SevenNet-l3i5 (machine-learned potential) gives monoclinic TiK2Br4I2 (C2/m) a cell volume per atom of 36.9 Å³ per atom.
r²SCAN predicts that WTe3O12 (R-3) has a bulk modulus of 99 GPa.
r²SCAN+rVV10 gives rhombohedral PbLiP (R-3m) a 6s-projected electron count per Pb site in the occupied bands of 1.8, a lead 6s band centre (filled states only, valence band top at zero) of -8.51 eV, a 6p-projected electron count per Pb site in the occupied bands of 2.0, a 3p-projected electron count per P site in the occupied bands of 4.1 and a phosphorus 3p band centre (filled states only, valence band top at zero) of -2.88 eV.
HSE06 predicts that thortveitite-type cadmium pyrovanadate has a magnetic moment of 0.00 μB/atom.
Boltzmann equation in r²SCAN+U+rVV10 predicts that trigonal HfMnCl6 (P-31c) (remark: without scattering by spins) has a smallest principal value of the lattice thermal conductivity tensor at 300 K from the Boltzmann transport equation with r²SCAN+U of 0.59 W/mK, a ratio of maximum to minimum directional lattice thermal conductivity at 300 K from r2SCAN+U with van der Waals corrections of 3 and a r2SCAN+U BTE lattice thermal conductivity κ_lat at 300 K, averaged over x, y and z of 1.37 W/mK.
r²SCAN predicts that orthorhombic Sn2RhNi (Pnnm) has an elastic stiffness C11 of 228 GPa, an elastic stiffness C12 of 99.8 GPa, an elastic stiffness C13 of 97.8 GPa, an elastic stiffness C22 of 176 GPa, an elastic stiffness C23 of 128 GPa and an elastic stiffness C33 of 169 GPa.
LDA predicts that tetragonal CrPbS2 (P4/nmm) has a ΔHf of -0.41 eV atom⁻¹.
Boltzmann equation in PET-MAD, on a structure that the potential relaxed and DFT didn't predicts that monoclinic Zn2TeO5 (C2/c) (temperature: 300) has an off-diagonal share of the lattice thermal conductivity at 300 K in an MLIP-based BTE calculation of 15.60 %, a τ_4ph⁻¹/τ_tot⁻¹ for heat-carrying phonons at T = 300 K (machine-learned potential, Boltzmann equation) of 16.0 %, a Λ50 at 300 K (phonon BTE, MLIP) of 10.5 nm, an aa component of the lattice thermal conductivity tensor at 300 K (phonon Boltzmann equation, ML interatomic potential) of 2.67 W/mK, a lattice thermal conductivity along the b axis at 300 K from the Boltzmann transport equation with a machine-learning potential of 2.37 W/mK and a c-axis lattice thermal conductivity at 300 K from the Boltzmann transport equation with a machine-learned potential of 3.70 W/mK.
r²SCAN+rVV10, against HSE06's band edges gives the F_i defect in tetragonal URb2S4 (I4/mmm) a donor level below the CBM of 0.75 eV and an ionisation energy of the defect's deepest level with respect to the closer band edge of 0.63 eV.
r²SCAN gives C15 Laves phase Ru2Gd (Fd-3m) a d(log moment)/d(log volume) of 0.54 and an incompressibility K of 158 GPa.
r²SCAN+rVV10 gives I4/mmm Pt2Si(100) on 6H SiC(10-10) (remark: this method failed a lab check: work of separation) an interface separation energy of 3.33 J/m².
r²SCAN predicts that tetragonal InPt5Mg4 (P4/mmm) has a bare Drude plasma energy of 6.44 eV, a lowest principal unscreened plasma frequency of 6.11 eV, a position of the lowest plasmon resonance of 15.80 eV, a localised surface plasmon Q factor (−ε1/ε2) for 633 nm light of 0.51, an αs (opaque sample) of 32 % and a light transmittance τv of a 10 nm layer of 29 %.
MS0 predicts that orthorhombic Ag3Mo5 (Cmm2) has a D(E) averaged from about 0.2 eV below to about 0.2 eV above EF of 0.659 states/eV per atom.
HSE06 with spin–orbit coupling predicts that electrons in Ba2BiVO6 (Cmc21) has a maximum power factor divided by relaxation time at 300 K of 10 ×10¹⁰ W/(m K² s), a maximum power factor divided by relaxation time at 600 K of 17 ×10¹⁰ W/(m K² s) and a maximum power factor divided by relaxation time at 900 K of 20 ×10¹⁰ W/(m K² s).
r²SCAN gives orthorhombic Pr2SiP (Cmcm) a shear modulus G of 47 GPa and an elastic modulus (E) of 118 GPa.
r²SCAN predicts that alpha-VBiPbO5 (at 10 gigapascals) has a lowest zone-centre optic mode frequency (negative when imaginary) of 53.64 1/cm, an orientationally averaged electronic relative permittivity εr,∞ of 5.616 and an isotropically averaged refractive index n(λ → ∞) of 2.370.